Computed values

orthorhombic Ba<sub>2</sub>TeSe<sub>3</sub> (space group Immm), free holes
functional: HSE06 with spin–orbit coupling
thermoelectric power (TEP) at 900 K with doping of 1e+18 per cubic centimetre: -8 μV/K
thermoelectric power (TEP) at 900 K with doping of 1e+19 per cubic centimetre: -8 μV/K
thermoelectric power (TEP) at 900 K with doping of 1e+20 per cubic centimetre: -10 μV/K
thermoelectric power (TEP) at 900 K with doping of 1e+21 per cubic centimetre: -42 μV/K

orthorhombic La<sub>2</sub>MgZnTe<sub>5</sub> (space group Cmc2<sub>1</sub>), Li substitutional on Zn, growth conditions giving the lowest defect formation energy
functional: r²SCAN+rVV10 with HSE06 band edges
E<sub>form</sub> at the VBM (q = 0): 0.94 eV
E<sub>form</sub> at the VBM (q = -1): 0.96 eV

γ-Ca2SiO4 (space group Pnma), P on Si's site
functional: DD-RSH-CAM
charge-state transition level (+1/−1) referenced to the VBM: 6.96 eV
charge-state transition level (+1/−1) under the CBM: 1.22 eV

tetragonal CsMnP (space group P4/nmm), at a temperature of 300 K
functional: r²SCAN+rVV10
phonon thermal conductivity along the a axis: 5.0 W/mK
LTC along the b-axis: 5.0 W/mK
lattice thermal conductivity κ<sub>l</sub> in the c direction: 1.2 W/mK

rhombohedral Sr<sub>3</sub>Pt<sub>8</sub>Ag (space group R3m)
functional: r2SCAN
reflectivity for light of wavelength 450 nm: 51 %
reflectivity for light of wavelength 550 nm: 58 %
reflectivity for light of wavelength 633 nm: 63 %
reflectivity for light of wavelength 650 nm: 64 %

cubic ZnTe (space group F-43m), Fe interstitial
functional: r²SCAN+rVV10 with HSE06 band edges
no. of unpaired electrons for defect charge +2: 4
no. of unpaired electrons for defect charge +1: 3
no. of unpaired electrons for defect charge 0: 2
no. of unpaired electrons for defect charge -1: 3

trigonal LaYSiN<sub>2</sub>O<sub>2</sub> (space group P3m1)
functional: DD-r²SCANH
calculated lowest direct band-gap energy E<sub>dir</sub>: 2.797 eV

monoclinic C<sub>10</sub>H<sub>17</sub>NO<sub>5</sub>S (space group C2)
functional: r²SCAN+rVV10
mean atomic volume: 8 Å3/atom

orthorhombic V<sub>2</sub>RuRh (space group Amm2)
functional: r2SCAN
saturation magnetic polarisation J<sub>s</sub>: 0.041 T
Fermi-level spin polarization: 0.0 %

monoclinic C<sub>6</sub>H<sub>5</sub>N<sub>3</sub> (space group P2<sub>1</sub>/m)
functional: r²SCAN+rVV10
d<sub>NN</sub>(H–N): 1.02 angstrom
d<sub>NN</sub>(C–H): 1.07 angstrom
C–C nearest-neighbor distance: 1.21 angstrom
d<sub>NN</sub>(C–N): 1.32 angstrom

monoclinic K<sub>3</sub>SmF<sub>6</sub> (space group P2<sub>1</sub>/c)
functional: r2SCAN
electron DOS effective mass: 0.58 m_0
N<sub>C</sub> (300 K): 1.1e+19 per cm³
energy of the next conduction band above the lowest one: 1.47 eV
hole mass: 34 m_0
m*<sub>DOS</sub>,h: 29 m_0
effective density of states in the valence band at 300 K: 3.8e+21 per cm³

triclinic Si<sub>6</sub>CSn<sub>4</sub>Ge (space group P1), at p = 4 GPa
functional: PBEsol
calculated energy gap: 0.0 eV

tetragonal Sc<sub>3</sub>Co<sub>2</sub>Ru (space group P4/mmm)
functional: r2SCAN
electronic DOS at the Fermi energy: 0.42 per eV per atom

monoclinic TiPd<sub>3</sub>In (space group C2/c)
functional: r2SCAN
intraband plasma frequency: 2.70 eV
rms Fermi velocity ⟨v_F²⟩^(1/2): 2.86 ×10⁵ m/s
product of electrical resistivity ρ and carrier mean free path λ: 20.9 ×10⁻¹⁶ Ω m²
ω<sub>p</sub>,min: 2.09 eV
highest plasma frequency ω<sub>p</sub> in any direction: 3.25 eV
best-axis ρλ: 15.7 ×10⁻¹⁶ Ω m²

Mg4Au5Sb (space group P4/mmm)
functional: r2SCAN
L* (CIELAB colour): 91
a* value: 0.00
CIELAB b*: 1
CIELAB chroma C*: 1

orthorhombic Cs<sub>2</sub>P<sub>2</sub>S<sub>6</sub> (space group Immm)
functional: r2SCAN
compression modulus: 9 GPa

tetragonal Mg<sub>4</sub>Hf (space group I4/mmm)
functional: r2SCAN
electronic DOS at the Fermi energy: 0.47 per eV per atom

cubic YP<sub>2</sub>O<sub>7</sub> (space group Pa-3)
functional: r2SCAN
d<sub>NN</sub>(P–O): 1.51 angstrom
d<sub>NN</sub>(Y–O): 2.23 angstrom

Ti2Fe (space group Cmcm)
functional: r2SCAN
Ti 3d partial density of states at the Fermi level per eV per Ti atom: 0.71
Fe 3d partial density of states at the Fermi level per eV per Fe atom: 0.38

orthorhombic LaCuSi<sub>3</sub> (space group Fmm2)
functional: LDA
calculated energy gap: 0.0 eV

monoclinic RbBe<sub>2</sub>P<sub>3</sub>O<sub>10</sub> (space group C2/c), at a temperature of 600 K
functional: r2SCAN
phonon frequency below which 50% of the heat is carried for a grain size of 100 nm: 100 1/cm
phonon frequency below which 90% of the heat is carried for a grain size of 100 nm: 496 1/cm

Al(OH)2Br·2H2O (space group C2/c), electrons
functional: HSE06 with spin–orbit coupling
(PF/τ)_max (300 K): 2.7 ×10¹⁰ W/(m K² s)
(PF/τ)_max (600 K): 7.6 ×10¹⁰ W/(m K² s)
(PF/τ)_max (900 K): 14 ×10¹⁰ W/(m K² s)

Ag(111)–Sb<sub>2</sub>Te<sub>3</sub> monolayer interface
functional: r²SCAN+rVV10 with HSE06 band edges
remark: this method failed a lab check: a barrier's change between two contacts, against spectra
Schottky barrier height for electrons: -0.287 eV
Schottky barrier height for holes: 1.02 eV

tetragonal Hf<sub>4</sub>Fe<sub>5</sub>Al (space group P4/mmm)
functional: r2SCAN
spectral position of the reflectivity minimum: 450 nm
reflectivity at the dip wavelength: 48 %